First-principles data

r2SCAN+U run on NaCo(SO4)F·2H2O (P21/m) finished: isochoric heat capacity CV at T = 50 K = 41 J/(mol K), isochoric heat capacity CV at T = 100 K = 95 J/(mol K), isochoric heat capacity CV at T = 200 K = 165 J/(mol K), isochoric heat capacity CV at T = 298 K = 209 J/(mol K), isochoric heat capacity CV at T = 600 K = 270 J/(mol K), isochoric heat capacity CV at T = 1000 K = 301 J/(mol K)
PBEsol+DMFT run on MoGeO2 (No. 12), -1% equibiaxial strain in (010) finished: Sommerfeld constant = 3.028 mJ/(mol K²)
r2SCAN meta-GGA run on CaCu4Zn (No. 216) finished: energy above the convex hull = 63 meV atom⁻¹, cohesive energy = 3.28 eV per atom, DOS at EF = 0.57 per eV per atom, γ_bare = 8.10 mJ/(mol K²), crystal density = 6.81 g/cm3
r2SCAN+rVV10, harmonic run on Ti9Cd2Tl2Al2C5 (R3m) finished: upper-to-lower edge frequency ratio of the lowest phonon band gap (r2SCAN, 1 if no gap) = 1.36, vibrational zero-point energy at the r²SCAN level = 58.6 meV atom⁻¹, r2SCAN phonon entropy Sph(298 K) = 460 J/(mol K)
PBEsol+DMFT run on A15 Mo3Ge finished: Sommerfeld constant = 5.372 mJ/(mol K²)
r2SCAN meta-GGA run on NbNiPt2 (Pmmn) finished: energy above the convex hull = 0.0 meV atom⁻¹, cohesive energy = 6.26 eV per atom, DOS at EF = 0.48 per eV per atom, γ_bare = 4.56 mJ/(mol K²), crystal density = 15.49 g/cm3, formation energy per atom including spin-orbit coupling = -0.641 eV per atom
r2SCAN meta-GGA run on ZrMn2Ni9 (No. 123) finished: energy above the convex hull = 37 meV atom⁻¹, cohesive energy = 4.75 eV per atom, DOS at EF = 0.53 per eV per atom, γ_bare = 15.0 mJ/(mol K²), crystal density = 8.57 g/cm3
r2SCAN meta-GGA run on CaCu10Ag (Pmmm) finished: energy above the convex hull = 71 meV atom⁻¹, cohesive energy = 3.65 eV per atom, DOS at EF = 0.29 per eV per atom, γ_bare = 8.0 mJ/(mol K²), crystal density = 7.73 g/cm3